r²SCAN+SOC gives Ca₃Al₂Si₂ in Immm (remark: The undoped crystal's own electrons and holes change the coefficient by 10 μV/K or more up to 10²¹ per cm³ at 300 K, up to 10²¹ at 600 K and up to 10²¹ at 900 K, and the second set's often at heavier doping and lower temperature too. Those values, of which some even have their sign reversed, hang on the overlap, and on giving electrons and holes the same relaxation time. r2SCAN can close a real gap. HSE06 gives these bands no gap) an intrinsic a-axis thermopower at 300 K of -4 uV/K, an intrinsic a-axis thermopower at 600 K of -10 uV/K, an intrinsic a-axis thermopower at 900 K of -17 uV/K, an intrinsic b-axis thermopower at 300 K of 4 uV/K and an intrinsic b-axis thermopower at 900 K of 11 uV/K.
r²SCAN+SOC gives AgIn₂AsTe₂ in I4̄m2 (remark: The undoped crystal's own electrons and holes change the coefficient by 10 μV/K or more up to 10¹⁹ per cm³ at 300 K, up to 10¹⁹ at 600 K and up to 10²⁰ at 900 K, and the second set's often at heavier doping and lower temperature too. Those values, of which some even have their sign reversed, hang on the gap, and on giving electrons and holes the same relaxation time. r2SCAN usually makes a gap too narrow. HSE06 gives these bands a gap of 0.34 eV) an intrinsic Seebeck coefficient at 300 K of -88 uV/K, an intrinsic Seebeck coefficient at 600 K of -75 uV/K and an intrinsic Seebeck coefficient at 900 K of -68 uV/K.
r²SCAN+SOC predicts that silver indium sulfide in R3̄m (remark: The undoped crystal's own electrons and holes change the coefficient by 10 μV/K or more up to 10¹⁹ per cm³ at 600 K and up to 10²⁰ at 900 K, and the second set's often at heavier doping and lower temperature too. Those values, of which some even have their sign reversed, hang on the gap, and on giving electrons and holes the same relaxation time. r2SCAN usually makes a gap too narrow. HSE06 gives these bands a gap of 0.90 eV) has an intrinsic a-axis thermopower at 300 K of -171 uV/K, an intrinsic a-axis thermopower at 600 K of -89 uV/K, an intrinsic a-axis thermopower at 900 K of -57 uV/K, a Sc (undoped, 300 K) of 195 uV/K, a Sc (undoped, 600 K) of 115 uV/K and a Sc (undoped, 900 K) of 86 uV/K.
r²SCAN+SOC predicts that Ag₂ZnSnTe₃S in Cm (remark: The undoped crystal's own electrons and holes change the coefficient by 10 μV/K or more up to 10¹⁹ per cm³ at 300 K, up to 10²⁰ at 600 K and up to 10²⁰ at 900 K, and the second set's often at heavier doping and lower temperature too. Those values, of which some even have their sign reversed, hang on the gap, and on giving electrons and holes the same relaxation time. r2SCAN usually makes a gap too narrow. HSE06 gives these bands a gap of 0.39 eV) has a S (undoped, third-best conducting axis, 300 K) of -76 uV/K, a S (undoped, third-best conducting axis, 600 K) of -83 uV/K and a S (undoped, third-best conducting axis, 900 K) of -70 uV/K.
r²SCAN+SOC predicts that TmBi₂O₄Cl in P4/mmm has an intrinsic a-axis thermopower at 900 K of -671 uV/K and a Sc (undoped, 900 K) of -508 uV/K.
r²SCAN+SOC gives HgZnO₂ in R3̄m (remark: The undoped crystal's own electrons and holes change the coefficient by 10 μV/K or more up to 10¹⁸ per cm³ at 900 K, and the second set's often at heavier doping and lower temperature too. Those values hang on the gap, and on giving electrons and holes the same relaxation time. r2SCAN usually makes a gap too narrow. HSE06 gives these bands a gap of 2.28 eV) an intrinsic Seebeck coefficient at 600 K of -470 uV/K and an intrinsic Seebeck coefficient at 900 K of -297 uV/K.
HSE06+SOC predicts that aluminum monoxycarbide in R3̄m has an intrinsic a-axis thermopower at 900 K of -184 uV/K and a Sc (undoped, 900 K) of -1062 uV/K.
HSE06+SOC gives ZnInGeAs₃ in Cm an intrinsic thermopower along the most conductive direction at 300 K of -164 uV/K, an intrinsic thermopower along the most conductive direction at 600 K of -106 uV/K, an intrinsic thermopower along the most conductive direction at 900 K of -109 uV/K, an undoped Seebeck coefficient along the second-best conducting direction at 300 K of -364 uV/K, an undoped Seebeck coefficient along the second-best conducting direction at 600 K of -191 uV/K and an undoped Seebeck coefficient along the second-best conducting direction at 900 K of -122 uV/K.